Computed values

hexagonal Er1 Ge1 Li1 in P-62m, #189 / r²SCAN+SOC (remark: The undoped crystal's own electrons and holes change the coefficient by 10 μV/K or more up to 10²⁰ per cm³ at 300 K, up to 10²⁰ at 600 K and up to 10²¹ at 900 K, and the second set's often at heavier doping and lower temperature too. Those values, of which some even have their sign reversed, hang on the overlap, and on giving electrons and holes the same relaxation time. r2SCAN can close a real gap. In the DFT code and without spin-orbit coupling, HSE06 gives these bands no gap) / undoped electrical conductivity over relaxation time at 300 K 14 ×10¹⁸ per Ω m s / undoped electrical conductivity over relaxation time at 600 K 19 ×10¹⁸ per Ω m s / undoped electrical conductivity over relaxation time at 900 K 25 ×10¹⁸ per Ω m s
Ir2In5 in C2/c / DFT (r2SCAN) / C11 162 GPa / C12 61.7 GPa / C13 92.0 GPa / C22 154 GPa / C23 86.2 GPa / C33 155 GPa
rhombohedral In4 O9 Sr3 in R32, #155 / SevenNet-l3i5 (machine-learned potential) / V/N 15 A^3/atom
tetragonal ordered Sc0.5Al0.5N in P4/nmm, #129, P = 1.5 GPa / SOGGA / lowest q = 0 optical phonon frequency ν_opt (minus sign if imaginary) 189.5 1/cm